Computed values

* Ba$_3$Nb$_4$O$_{12}$(100) slab in Im$\bar{3}$m: PET-MAD, on structures that it relaxed and DFT didn't (remark: on the Ba3O4 side of (100), O next to Ba, H to O) MLIP energy of adjacent coadsorbed H$_2$O fragments (MLIP-relaxed structures) -0.90 eV